First-principles data

Eu₂YBe₂Si₄ (space group Cmmm, no. 65) was studied in r²SCAN, where its magnetic moment equals 14.33 μB per formula unit.